First-principles data

At the DFT-r2SCAN level, tungsten on the tantalum site (W_Ta) in Pt2RuTa (P4/mmm, tetragonal) (1 in every 8 substituted) shows a density of states within about 0.4 eV of the Fermi level of 0.514 states/eV per atom.
According to DFT-r2SCAN, VW2Mo (Immm) has an interband ε2 (3 eV) of 20 and an interband ε2 (5 eV) of 23.
At the r2SCAN+SOC level, positive charge carriers (holes) in scheelite-type yttrium orthovanadate (I41/a, tetragonal) shows a Seebeck coefficient at 300 K (doping 1e+18 per cm³) of 723 μV/K, a Seebeck coefficient at 300 K (doping 1e+19 per cm³) of 525 μV/K, a Seebeck coefficient at 300 K (doping 1e+20 per cm³) of 329 μV/K and a Seebeck coefficient at 300 K (doping 1e+21 per cm³) of 153 μV/K.
According to DFT-r2SCAN, Al2Y4O (I4/mmm, tetragonal) has a bulk modulus of 71 GPa.